Task: estimate the r2SCAN+rVV10 result for Ni3GeS5 (P3m1).
Answer: magnetic moment 0.50 μB/formula unit

Q: What does r2SCAN+U give for iron ruthenium oxide (Fe2RuO6) (Pbcn)?
A: The magnetic moment is 0.00 μB/formula unit.

Task: estimate the DFT (PBE) result for LaCrO3 (lanthanum chromium oxide) (Pnma) (remark: not the ground state).
Answer: magnetic moment 3.0 μB/formula unit

Task: estimate the PBEsol0 result for NiCN2 (nickel carbodiimide) (R-3m).
Answer: magnetic moment 0.00 μB/formula unit

Task: estimate the r2SCAN+rVV10 result for Gd2FeI2 (P-3m1) (remark: the magnetic order is undecided).
Answer: magnetic moment 0.00 μB/formula unit

Q: What does r2SCAN meta-GGA give for KRuF6 (potassium hexafluororuthenate(V)) (R-3)?
A: The magnetic moment is 0.00 μB/formula unit.

Task: estimate the r2SCAN meta-GGA result for Nb4TaSiB2 (I4/mcm).
Answer: magnetic moment 0.00 μB/formula unit

Task: estimate the r2SCAN meta-GGA result for titanium tantalum boride (TiTa2B6) (P6/mmm).
Answer: magnetic moment 0.00 μB/formula unit

Task: estimate the r2SCAN meta-GGA result for tantalum molybdenum carbide (Ta4MoC4) (P4/nmm).
Answer: magnetic moment 0.00 μB/formula unit

Q: What does r2SCAN meta-GGA give for U2RuC2 (I4/mmm) (remark: other calculations of this phase find no net moment)?
A: The magnetic moment is 1.93 μB/formula unit.

Q: What does r2SCAN+rVV10 give for Cs2GeSb2 (C2/c)?
A: The magnetic moment is 0.00 μB/formula unit.

Task: estimate the DFT (PBEsol) result for MgMn2Rh3 (P4/mmm) (remark: other calculations of this phase find no net moment).
Answer: magnetic moment 7.53 μB/formula unit

Task: estimate the r2SCAN meta-GGA result for Sr3AsCl3 (Pm-3m).
Answer: magnetic moment 0.00 μB/formula unit

Q: What does r2SCAN+U give for europium niobium vanadium oxide (Eu2NbVO6) (P2_1/c)?
A: The magnetic moment is 0.00 μB/formula unit.

Q: What does PBE+U give for chromium osmium oxide (CrOsO5) (C2/c)?
A: The magnetic moment is 0.00 μB/formula unit.

Q: What does r2SCAN meta-GGA give for LaCo2Cu3 (Cmmm)?
A: The magnetic moment is 0.00 μB/formula unit.

Task: estimate the r2SCAN+rVV10 result for TmAgTe2 (P-421m) (remark: 4f moments left out).
Answer: magnetic moment 0.00 μB/formula unit

Task: estimate the DFT-LDA result for intermetallic MnPt2Al4 (R-3m) (remark: other calculations of this phase find no net moment).
Answer: magnetic moment 1.76 μB/formula unit

Q: What does r2SCAN meta-GGA give for intermetallic La5Al8 (Immm)?
A: The magnetic moment is 0.00 μB/formula unit.

Q: What does vdW-DF3-opt2 give for LiMgBN2 (I-4m2)?
A: The magnetic moment is 0.00 μB/formula unit.

Task: estimate the DFT (PBEsol) result for intermetallic MoFe3Co (P1) (remark: another spin order may be lower).
Answer: magnetic moment 7.83 μB/formula unit

Task: estimate the r2SCAN meta-GGA result for Zr2Ti3Si4 (Pnma).
Answer: magnetic moment 0.00 μB/formula unit

Q: What does PBEsol+SOC give for intermetallic Ni5Cu (P-6m2) (remark: other calculations of this phase find no net moment)?
A: The magnetic moment is 2.82 μB/formula unit.

Task: estimate the r2SCAN meta-GGA result for platinum niobium nitride (Pt2Nb4N3) (R-3m).
Answer: magnetic moment 0.00 μB/formula unit

Q: What does AM05 give for intermetallic CrLi8 (I4/mmm) (remark: another spin order may be lower)?
A: The magnetic moment is 5.08 μB/formula unit.

Q: What does r2SCAN meta-GGA give for strontium iridium aluminum silicide (SrIr4Al2Si2) (P4/nmm)?
A: The magnetic moment is 0.00 μB/formula unit.

Q: What does r2SCAN meta-GGA give for K3SbSeS3 (Cmc2_1)?
A: The magnetic moment is 0.00 μB/formula unit.

Task: estimate the HSE06 hybrid DFT result for SrBa2SeO6 (Fm-3m).
Answer: magnetic moment 0.00 μB/formula unit

Q: What does DFT (PBE) give for intermetallic CoCuAl2 (P3m1) (remark: another spin order may be lower)?
A: The magnetic moment is 1.10 μB/formula unit.

Task: estimate the DFT-LDA result for FeRh (iron rhodium) (Pmma) (remark: not the ground state).
Answer: magnetic moment 1.51 μB/formula unit

Task: estimate the vdW-DF3-opt2 result for TiZr3Ba8Se2S14 (Cmmm).
Answer: magnetic moment 0.00 μB/formula unit

Q: What does PBE+U give for copper silver fluoride (Cu2AgF3) (P-3m1)?
A: The magnetic moment is 0.27 μB/formula unit.